DFT results

We ran HSE on a N-site vacancy in GaAl₂N₃ in Cm (at (0.85, 0, 0.82), Wyckoff 2a) (remark: further charges may be stable) and found that its transition level above valence band (+3/+1) is 0.62 eV, its transition level below conduction band (+3/+1) is 4.07 eV, its transition level above valence band (+1/0) is 3.63 eV, its transition level below conduction band (+1/0) is 1.05 eV, its transition level above valence band (0/-1) is 3.88 eV and its transition level below conduction band (0/-1) is 0.80 eV.
We ran DFT-LDA on Pb on the Ga site (next to 2 As and 2 Sb) in Ga₄AsSb₃ in P4̄m2 (on 1 of 16 sublattice sites) (remark: doubtful: it includes the strain energy of another functional's geometry) and found that its substitution energy is 1.1 eV.
We ran r2SCAN+SOC on a neutral native Bi interstitial in LaSnBi₂ in P4/mmm (32-site supercell, all Δμ = 0 relative to the elemental phases) and found that its defect formation energy is 1.7 eV.
When Ti₆RhSn₂ in P6̄2m is calculated with r²SCAN, the bulk modulus is 128 GPa.
When Al on the Hf site adjacent to Mg on the Hf site in ferroelectric orthorhombic HfO₂ is calculated with HSE (remark: the host may rearrange around Al_Hf–Mg_Hf(0); the host may rearrange around Mg_Hf(0)), the binding energy (positive if they attract) (between neutral defects) is 1.30 eV.
When a neutral Sc-site vacancy in Sc₄TeS₅ in C2 is calculated with r²SCAN, the change of the net moment by a vacancy is 0.00 μB.
We ran r²SCAN on Sc₃Co₂ZnIn₃ in P6̄ and found that its resistivity times mean free path along worst axis is 24.0 ×10⁻¹⁶ Ω m² and its spin polarisation of current is 21 %.
When MnFe₃(PO₄)₄ in Pmn2₁ is calculated with HSE, the calculated band gap is 3.2 eV.
We ran r²SCAN on KAlH₃ in Imm2 and found that its volume is 18 Å³ per atom.
When Bi₂FeF₈ in C2/m is calculated with r2SCAN+U+rVV10, the energy above hull is 50 meV/atom, the density is 7.95 g/cm³ and the formation energy with spin-orbit coupling is -2.458 eV/atom.
When SiTeS in I2₁2₁2₁ is calculated with r²SCAN, the mean electron mass is 0.55 electron masses.
When EuLu2Te4 in P2/m is calculated with r2SCAN+rVV10, the electrons per atom (filled shells, Eu 5d) is 1.5, the electrons per atom (filled shells, Eu 4f) is 6.9, the band centre from the Fermi level (filled shells, Eu 4f) is -0.18 eV, the electrons per atom (filled shells, Lu 5d) is 1.9, the electrons per atom (filled shells, Lu 4f) is 14 and the band centre from the Fermi level (filled shells, Lu 4f) is -5.90 eV.
When R-3c Zr3O(10-11) on Pnma GeSe(001) is calculated with r2SCAN+rVV10 with HSE06 band edges (remark: this method failed a lab check: a barrier's change between two metals on one substrate), the electron barrier is 0.798 eV and the hole barrier is 0.534 eV.
When Tl₃NbO₄ in Imm2 is calculated with HSE, the calculated least direct gap is 3.82 eV, the calculated band gap with spin-orbit coupling is 3.22 eV and the calculated least direct gap with spin-orbit coupling is 3.69 eV.
When SrPt₂B₂ in Fddd is calculated with DFT-LDA (remark: doubtful: it includes the strain energy of another functional's geometry), the energy of formation is -0.6 eV per atom.
We ran r²SCAN on Fe₄P₃ in C2/m and found that its elastic constant (C46) is 18.3 GPa.
When C₆H₆N₁₀O₁₀ in P2₁/c is calculated with r2SCAN+rVV10 shifted to the HSE06 gap, the onset of direct absorption at 1 per μm is 2.90 eV, the calculated onset above band gap is 0.02 eV, the onset of direct absorption at 10 per μm is 2.97 eV, the direct absorption at 589 nm is 0.00 per μm and the efficiency of an ideal solar cell 0.5 μm thick by direct absorption is 5.6 %.
When NiO₂ in P6₃mc ((0001)-plane biaxial strain: -1.5%) is calculated with TASK, the calculated smallest direct gap is 1.736 eV.
When Sr₃Cu₄Sb₄ in Immm is calculated with r²SCAN, the colour CIELAB (L*) is 74, the colour CIELAB (a*) is 0.00, the colour CIELAB (b*) is -3 and the colour CIELAB (C*) is 3.
When K₂CaPuO₆ in Fm3̄m is calculated with r2SCAN shifted to the HSE06 gap + SOC, the direct absorption at 589 nm is 0.00 per μm and the efficiency of an ideal solar cell 0.5 μm thick by direct absorption is 17.5 %.
When the (0001) surface of Ta3N in P6322 is calculated with r²SCAN, the work function is 4.8 eV.
When SrHgO₂ in R3̄m (at a temperature of 300 K) is calculated with r²SCAN, the cubic forces at classical thermal displacements percent of harmonic is 20, the four phonon percent of heat carrying phonons scattering is 8 and the tunnelling percent of conductivity is 1.
We ran r²SCAN on a neutral O-site vacancy in Gd₃ONSe₂ in C2/m (oxygen-rich environment) and found that its unrelaxed formation energy is 6.69 eV.
We ran GGA-PBEsol on C14 TiZn₂ in P6₃/mmc and found that its resistivity at 300 K (a) is 44 μΩ cm and its resistivity at 300 K (c) is 48 μΩ cm.